First-principles data

ScBi₃S₃Te₃ (Pm) | rev-vdW-DF2 | cell volume V (10 atoms) 291.6 Å³
FeMnTe₂ (P-3m1) | PET-OMat-S (machine-learned potential) | conventional cell volume 77.48 Å³ | number of formula units Z 1 | volume per atom 19.37 Å³
Al₂GaP₃ (P3m1) | DFT (PBEsol) | volume of the unit cell 122.1 Å³ | number of atoms in the cell 6
Sn₂Ni₂Gd (P4/nmm) | r2SCAN meta-GGA | cell volume (10 atoms) 192.6 Å³
CdZn6S7 (R3m) | DFT (PBEsol) | conventional cell volume (hexagonal axes) 837.1 Å³ | number of formula units Z 3
W₂GeSi₃ (Amm2) | PET-OMat-S (machine-learned potential) | unit cell volume 169.0 Å³ | number of formula units Z 2
GaAlY₄N₆ (Cm) | r2SCAN meta-GGA | unit cell volume (24 atoms) 368.0 Å³
Cd₃MnMg₄S₄Te₄ (Cm) | r2SCAN meta-GGA | unit cell volume (Z = 2) 908.1 Å³
AlGa₇Se₅S₃ (P3m1) | HSE06+D3 | unit cell volume 383.5 Å³ | number of formula units Z 1
Mg₄CsSbTe₃ (P-3m1) | optB86b-vdW | cell volume V (Z = 2) 630.2 Å³
IrNiSr₂O₆ (R-3) | r2SCAN meta-GGA | conventional cell volume (hexagonal axes, 30 atoms) 361.8 Å³
AgAlSiS4 (I-4) | SG4 | unit cell volume 286.3 Å³ | number of formula units Z 2